First-principles data

S2Sn (P2_1/c, no. 14); rVV10; volume of the unit cell (Z = 4) 331.4 Å³; volume per atom 27.61 Å³
OsSiTi (Ima2, no. 46); r2SCAN; volume of the unit cell (Z = 12) 512.3 Å³; volume per atom 14.23 Å³
MnO3Si clinopyroxene; optB88-vdW; volume of the unit cell 468.8 Å³; number of formula units Z 8; volume per atom 11.72 Å³
Al8FeO28Si7 (P1, no. 1); r2SCAN; volume of the unit cell 469.9 Å³; number of atoms in the cell 44
MoOsTa6 (I4/mmm, no. 139); r2SCAN; volume of the unit cell (Z = 2) 273.3 Å³
Ca2I6Pu (C2/m, no. 12); r²SCAN+rVV10; volume of the unit cell (18 atoms) 738.4 Å³
Fe5Si (Cmmm); r2SCAN; volume of the unit cell (12 atoms) 138.7 Å³; volume per atom 11.56 Å³
F6SrZr (Fm-3m, no. 225); r2SCAN; volume of the unit cell 697.5 Å³; number of atoms in the cell 32